Computed values

Cs$_2$PbF$_6$ in P$\bar{3}$m1
functional: r2SCAN+rVV10
unit cell volume (9 atoms): 172.1 Å³

PtS in P42/m
functional: RPBE
unit cell volume (Z = 8): 286.3 Å³